Computed values

When Fe2Co2Pd [R3m] is calculated with DFT-PBEsol, the cell volume (hexagonal axes, 15 atoms) is 176.8 Å³.
We ran MACE-MPA-0 (machine-learned potential) on SrPbTi2O6 (strontium lead titanium oxide) [Pmm2, No. 25] and found that its cell volume is 140.6 Å³, its number of formula units Z is 1 and its volume per atom is 14.06 Å³.
When Zn4Ni3Ta3K6As10 [P-4m2, No. 115] is calculated with r2SCAN+rVV10, the cell volume (Z = 1) is 579.3 Å³.
When Pb6STe5 [C2/m, No. 12] is calculated with DFT-r2SCAN, the cell volume is 801.7 Å³ and the number of formula units Z is 2.
We ran DFT-r2SCAN on CsClO3 [R3m] and found that its cell volume (hexagonal axes, 15 atoms) is 294.3 Å³.
We ran DFT-r2SCAN on Rb2KCdF6 (rubidium potassium cadmium fluoride) [P-1, No. 2] and found that its cell volume (10 atoms) is 189.2 Å³.
When AgInHfS4 [Imma] is calculated with DFT-r2SCAN, the cell volume (Z = 4) is 629.4 Å³.
When CaZnTi2O6 [R3] is calculated with DFT-r2SCAN, the cell volume (hexagonal axes) is 326.4 Å³, the number of atoms in the cell is 30 and the volume per atom is 10.88 Å³.
When B2 MgAu [Pm-3m] is calculated with MACE-MPA-0 (machine-learned potential), the cell volume (2 atoms) is 35.99 Å³.
When intermetallic TaAl5 [P4/nmm, No. 129] is calculated with vdW-DF-cx, the cell volume (12 atoms) is 192.1 Å³ and the volume per atom is 16.01 Å³.
We ran DFT-r2SCAN on LaPdBi [F-43m] and found that its cell volume is 331.9 Å³ and its number of formula units Z is 4.
When TiSn4S9Se [Cm] is calculated with r2SCAN+rVV10, the cell volume is 683.9 Å³ and the number of formula units Z is 2.